Computed values

Within r²SCAN, the As_Ga + Ga_As antisite pair in Ga8As7P in F-43m, cubic (charge: 0) is found to have an energy to exchange two nearby atoms of 2.60 eV.
The La_Sc + Sc_La antisite pair in orthorhombic perovskite lanthanum scandate (charge: 0) was studied in r²SCAN, where its energy to exchange two nearby atoms equals 3.28 eV.